First-principles data

Compound  Symmetry  Theory  Remark  Result
GaP  P42/mnm  r2SCAN meta-GGA  -  volume of the conventional unit cell (Z = 4) 170.7 Å³
PdAg2  I4/mmm  DFT (PBEsol)  -  volume of the conventional unit cell (Z = 2) 95.32 Å³
Ca2Co2Br  P63/mmc  r2SCAN meta-GGA  -  volume of the conventional unit cell (Z = 2) 222.5 Å³
GeSbAs2  Cm  SG4  doubtful: it relaxed to a cell whose proportions differ from the given one's by over 8%  volume of the conventional unit cell (Z = 2) 173.1 Å³
AgBi3S6  P-1  r2SCAN meta-GGA  -  volume of the conventional unit cell 248.0 Å³; number of formula units Z 1
Ag16Ga8Al8TeSe31  P1  HSEsol  -  volume of the conventional unit cell 1551 Å³; number of atoms in the cell 64
SrBiSbO6  P312  DFT (PBEsol)  -  volume of the conventional unit cell (Z = 1) 137.1 Å³
Pd2AgZn  P4/mmm  MACE-MPA-0 (machine-learned potential)  -  volume of the conventional unit cell 62.37 Å³; number of formula units Z 1
PtCu2  C2/m  MACE-MPA-0 (machine-learned potential)  -  volume of the conventional unit cell (12 atoms) 159.5 Å³; volume per atom 13.29 Å³
Mg5BeNiO8  Immm  PBE0  -  volume of the conventional unit cell (30 atoms) 273.5 Å³
HfTaV2Ge2  P4mm  HSE06 hybrid DFT  -  volume of the conventional unit cell 93.98 Å³; number of formula units Z 1; volume per atom 15.66 Å³
Pd8TeSe  C2  PET-MAD-S 1.6 (machine-learned potential)  -  volume of the conventional unit cell (20 atoms) 321.4 Å³
Cd4SSe2Te  Pm  Stillinger-Weber (force field)  -  volume of the conventional unit cell (8 atoms) 227.2 Å³
C4H5FO2  P21/c  r²SCAN+rVV10  -  volume of the conventional unit cell (Z = 4) 440.2 Å³; volume per atom 9.170 Å³
TaV7  I4/mmm  SevenNet-l3i5 (machine-learned potential)  -  volume of the conventional unit cell 224.6 Å³; number of formula units Z 2
K2Li2Ta3NbO12  R3  SevenNet-0 (machine-learned potential)  -  volume of the conventional unit cell (hexagonal axes) 768.9 Å³; number of formula units Z 3
Rb3KI4  Cmmm  SOGGA11-X  -  volume of the conventional unit cell 775.8 Å³; number of formula units Z 2
Ni3Pt5Pd6Al2  C2  DFT (PBEsol)  -  volume of the conventional unit cell (Z = 2) 442.1 Å³
Sn3GeS8  P2/m  PBE+D3(BJ)  -  volume of the conventional unit cell 261.1 Å³; number of atoms in the cell 12
W2Mo2Se5Te3  P3m1  rev-vdW-DF2  -  volume of the conventional unit cell 267.4 Å³; number of atoms in the cell 12; volume per atom 22.28 Å³
MoRh2Pt6  P-31m  r2SCAN meta-GGA  -  volume of the conventional unit cell 134.2 Å³; number of formula units Z 1
ZnGePAs  Cc  PET-OMAD-S+D3(BJ) (machine-learned potential)  -  volume of the conventional unit cell (Z = 4) 325.5 Å³
Ti6BSi2  P-62m  DFT (PBE)  -  volume of the conventional unit cell (9 atoms) 132.3 Å³; volume per atom 14.70 Å³
Hg2Be5S7  I-4m2  SevenNet-0 (machine-learned potential)  -  volume of the conventional unit cell (Z = 2) 486.2 Å³
MgWO4  C2/m  r2SCAN meta-GGA  -  volume of the conventional unit cell (24 atoms) 304.6 Å³
K4Na2BiP  P-6m2  r²SCAN+rVV10  -  volume of the conventional unit cell 273.5 Å³; number of formula units Z 1
Mg2NiIrO6  P21/c  r2SCAN meta-GGA  -  volume of the conventional unit cell (Z = 2) 195.2 Å³; volume per atom 9.760 Å³
Ni11Si5  Pm-3m  MACE-MPA-0 (machine-learned potential)  -  volume of the conventional unit cell (Z = 1) 173.6 Å³
Tl2ZnF4  I4/mmm  r2SCAN meta-GGA  -  volume of the conventional unit cell 234.6 Å³; number of formula units Z 2; volume per atom 16.76 Å³
Pt6Si3Ge  C2/m  PET-OMat-S (machine-learned potential)  -  volume of the conventional unit cell 311.3 Å³; number of formula units Z 2
BaMg2Cu2  I4/mmm  r2SCAN meta-GGA  -  volume of the conventional unit cell (Z = 2) 235.8 Å³
SrCaSi  P42/mmc  DFT (PBEsol)  -  volume of the conventional unit cell 196.7 Å³; number of formula units Z 2